Q: What does DD-RSH-CAM give for Li_Sr in Sr5Ga6O14 (space group P2_1/c, monoclinic) (site 4e at 0.16 0.09 0.47) (remark: further charges may be stable)?
A: The transition level above valence band (0/-1) is 2.31 eV and the transition level below conduction band (0/-1) is 4.32 eV.

Task: estimate the PET-MAD-S 1.6 (machine-learned potential) result for RbKSb2F8 (space group C2, monoclinic).
Answer: lowest optical phonon at the zone centre (negative if imaginary) 32.90 cm⁻¹

Task: estimate the r²SCAN+rVV10 result for YbAuBi (space group P6_3mc, hexagonal).
Answer: states at the Fermi level per eV per atom of its element (Yb 5d) 0.20, states at the Fermi level per eV per atom of its element (Yb 4f) 0.17, states at the Fermi level per eV per atom of its element (Au 5d) 0.039, states at the Fermi level per eV per atom of its element (Bi 6s) 0.036 and states at the Fermi level per eV per atom of its element (Bi 6p) 0.12

Q: What does r²SCAN+D3(BJ) give for Zr3S3Se2Te (space group P3m1, trigonal) (-2.4% biaxial strain in the (0001) plane)?
A: The lowest optical phonon at the zone centre (negative if imaginary) is 22.18 cm⁻¹.

Q: What does r²SCAN+rVV10 give for C10H10N12NiO2 (space group P21/c)?
A: The field gradient Vzz (Ni) is 1.64 ×10²¹ V/m², the field gradient's asymmetry (Ni) is 0.61, the quadrupole coupling size (Ni) is 6.43 MHz, the highest NQR line (Ni) is 3.41 MHz, the field gradient Vzz (O) is -12.3 ×10²¹ V/m² and the field gradient's asymmetry (O) is 0.73.

Q: What does r²SCAN give for MgTi5N6 (space group C2/m)?
A: The shear modulus is 201 GPa, the Young's modulus is 484 GPa, the Poisson ratio is 0.21, the density is 5.07 g/cm³, the hydrostatic bulk modulus is 275 GPa and the universal anisotropy index is 0.02.

Task: estimate the r²SCAN+U result for Ca2Fe7O11 (space group C2/m, monoclinic).
Answer: largest spin moment within a sphere 3.88 μB

Q: What does r²SCAN shifted to the HSE06 gap give for Sr3VN3 (space group P63/m)?
A: The calculated onset above band gap is 0.48 eV, the onset of direct absorption at 10 per μm is 1.65 eV, the direct absorption at 589 nm is 6.3 per μm and the efficiency of an ideal solar cell 0.5 μm thick by direct absorption is 18.9 %.

Q: What does r²SCAN+rVV10 give for Na3TbTm2Te6 (space group C2/m, monoclinic)?
A: The hole mass (along b) is 0.36 m_e, the hole mass (along a) is 0.36 m_e and the hole mass (normal to the ab plane) is 2.5 m_e.

Q: What does r²SCAN+rVV10 give for Rb3Bi2Cl9 (space group P321, trigonal)?
A: The hole mass (in the ab plane) is 2.9 m_e and the hole mass (along c) is 0.65 m_e.

Q: What does r²SCAN+rVV10 give for Al0.6Mg0.34Zr0.06Ox glass (remark: a learned potential made the glass; this method failed its lab check; its conductivities tend to be low)?
A: The Allen-Feldman thermal conductivity at 300 K is 1.43 W/(m K) and the thermal diffusivity at 300 K is 0.569 mm²/s.

Task: estimate the r²SCAN+rVV10 with HSE06 band edges result for F_Te in Ag2SnTeS2 (space group Imm2, orthorhombic).
Answer: zero phonon line (electron capture at charge +1) 0.50 eV, relaxation energy (electron capture at charge +1) 0.34 eV, mean phonon energy (electron capture at charge +1) 15 meV, lower bound on the Huang Rhys factor (electron capture at charge +1) 22.8 and classical barrier to nonradiative capture (electron capture at charge +1) 0.02 eV

Q: What does r²SCAN+rVV10 give for CsAgPuBr5 (space group C2/c)?
A: The magnetisation is 0.20 T.

Q: What does r²SCAN give for Sc2CuAg (space group Fm-3m, cubic)?
A: The interband ε2 (3 eV) is 8.3 and the interband ε2 (5 eV) is 7.8.

Q: What does r²SCAN give for Na2AgAs (space group Cmcm, orthorhombic) (at 300 K)?
A: The lattice thermal conductivity is 1.4 W/(m K), the isotopically pure lattice thermal conductivity is 1.4 W/(m K), the lattice thermal conductivity in 100 nm grains is 1.1 W/(m K), the lattice thermal diffusivity is 0.77 mm²/s, the isochoric heat capacity is 1.76 MJ/(m³ K) and the heat capacity weighted anharmonic linewidth percent of frequency is 4.2.

Q: What does r²SCAN+SOC give for Au2PdInSb (space group P3m1)?
A: The formation energy is -0.1 eV/atom.

Task: estimate the r²SCAN+U+rVV10 result for VMoO5 (space group Cm).
Answer: quadrupole coupling size (Mo) 8.18 MHz and highest NQR line (Mo) 2.40 MHz

Task: estimate the r²SCAN shifted to the HSE06 gap result for RbMgH3 (space group R-3m, rhombohedral).
Answer: refractive index at 589 nm (across c) 1.77 and refractive index at 589 nm (along c) 1.79

Q: What does HSE give for BaMn2Bi2 (space group I4/mmm, tetragonal) (at 0.5 GPa)?
A: The net magnetic moment is 0.0 μB/atom.

Task: estimate the r²SCAN+rVV10 with HSE06 band edges result for ScRh3(100) (Pm-3m) on top of CaS(100) (Fm-3m) (remark: this method failed a lab check: a barrier's change between two metals on one substrate).
Answer: electron barrier 0.289 eV and hole barrier 3.11 eV

Q: What does r²SCAN give for ScPt12Sn3 (space group P4/mmm, tetragonal)?
A: The nearest neighbours (Pt–Pt) is 2.81 Å, the nearest neighbours (Sc–Pt) is 2.81 Å and the nearest neighbours (Pt–Sn) is 2.84 Å.

Q: What does r²SCAN+rVV10 give for Y8ZnTe4Se3 (space group R-3m, rhombohedral)?
A: The colour CIELAB (L*) is 59, the colour CIELAB (a*) is 5, the colour CIELAB (b*) is 7 and the colour CIELAB (C*) is 9.

Q: What does r²SCAN give for CaPd2Ga (space group R-3m, rhombohedral)?
A: The colour CIELAB (L*) is 75, the colour CIELAB (a*) is -2, the colour CIELAB (b*) is -3 and the colour CIELAB (C*) is 3.

Task: estimate the r²SCAN result for VMnAs (space group P4/nmm, tetragonal).
Answer: formation energy -0.5 eV/atom